[HISS] Gd4PtHg2Ga (Pmmm): volume of the conventional unit cell = 196.9 Å³, number of atoms in the cell = 8, volume per atom = 24.61 Å³
[MACE-MPA-0 (machine-learned potential)] InAu2Sb (Pm): volume of the conventional unit cell = 90.97 Å³, number of atoms in the cell = 4, volume per atom = 22.74 Å³
[DFT-r2SCAN] CsKMgSe2 (P-4m2): volume of the conventional unit cell (5 atoms) = 171.3 Å³
[DFT-PBEsol] BaSrRu2O6 (Imm2): volume of the conventional unit cell (20 atoms) = 246.4 Å³